First-principles data

Task: estimate the r²SCAN result for Y(SO₄)(OH) (yttrium hydroxysulfate) (No. 14).
Answer: effective hole mass along a direction 12° from the a axis 6.3 mₑ, mh* (∥ b) 6.9 mₑ and hole effective mass at 12° from the normal to the ab plane 13 mₑ

Task: estimate the r²SCAN result for BaMoNpO₆ (No. 149).
Answer: hole effective mass mh* in the (001) plane 25 mₑ

Q: What does r2SCAN+rVV10 give for Bi₂Br₉Rb₃ (No. 14)?
A: The effective hole mass along a direction 5° from the a axis is 1.1 mₑ, the mh* (∥ b) is 2.9 mₑ and the hole effective mass at 5° from the normal to the ab plane is 4.3 mₑ.

Q: What does r2SCAN+U give for Ba₃HfO₉V₂ (No. 5)?
A: The hole effective mass at 4° from [101̄] is 3.0 mₑ, the mh* (∥ b) is 11 mₑ and the hole effective mass at 16° from [101] is 14 mₑ.

Q: What does r2SCAN+rVV10 give for K₂NpRb₃S₆ (No. 12)?
A: The hole effective mass along the c axis is 3.5 mₑ, the hole effective mass along a* is 6.3 mₑ and the mh* (∥ b) is 12 mₑ.

Q: What does r²SCAN give for AgO₈ScSe₂ (No. 148)?
A: The hole effective mass mh* in the (001) plane is 2.8 mₑ.

Task: estimate the r²SCAN result for H₃O₃Pm (No. 176).
Answer: hole effective mass mh* in the (001) plane 2.4 mₑ and hole effective mass along the c axis 0.70 mₑ

Q: What does r²SCAN give for Cl₆LiNaOs (No. 163)?
A: The hole effective mass mh* in the (001) plane is 12 mₑ and the hole effective mass along the c axis is 11 mₑ.

Task: estimate the r2SCAN+rVV10 result for Au₂PTl (No. 122).
Answer: hole effective mass mh* in the (001) plane 0.49 mₑ and hole effective mass along the c axis 4.7 mₑ

Task: estimate the r2SCAN+rVV10 result for CsLiPb2Cl6 (P1).
Answer: hole effective mass at 6° from [11̄1] 0.38 mₑ, hole effective mass at 19° from [101̄] 0.90 mₑ and hole effective mass at 23° from the b axis 1.2 mₑ

Q: What does r²SCAN give for BC₄Ca₅Cl₃ (No. 63)?
A: The effective mass of holes in the a direction is 0.82 mₑ.

Q: What does r2SCAN+rVV10 give for C₁₅H₁₁N₃O₃ (No. 9)?
A: The mh* (∥ b) is 5.0 mₑ, the hole effective mass at 4° from [101̄] is 13 mₑ and the hole effective mass at 20° from [101] is 39 mₑ.

Q: What does r2SCAN+rVV10 give for CdNa₂Te₄U (No. 10)?
A: The mh* (∥ b) is 1.1 mₑ, the hole effective mass at 9° from [101̄] is 5.8 mₑ and the hole effective mass at 6° from [101] is 13 mₑ.

Q: What does r2SCAN+rVV10 give for C22H12S2 (P1)?
A: The hole effective mass mh* at 7° from the b* axis is 2.9 mₑ, the effective hole mass along a direction 7° from the a axis is 5.0 mₑ and the out-of-plane hole effective mass (⊥ ab) is 22 mₑ.

Task: estimate the r²SCAN result for CuDyOSe (No. 129).
Answer: hole effective mass mh* in the (001) plane 0.61 mₑ and hole effective mass along the c axis 2.9 mₑ

Task: estimate the r2SCAN+rVV10 result for Cl₆Na₂Os (No. 148).
Answer: hole effective mass mh* in the (001) plane 10 mₑ and hole effective mass along the c axis 11 mₑ

Q: What does r²SCAN give for AcBa₂O₆Pu (No. 14)?
A: The hole effective mass along the c axis is 8.0 mₑ and the mh* (∥ b) is 14 mₑ.